First-principles data

1. Bi4Se3Te3 [Pm, #6]: GGA-PBEsol unit cell volume 614.5 Å³, number of formula units Z 2
2. NbTaCo [Imma]: GGA-PBEsol unit cell volume (Z = 4) 183.8 Å³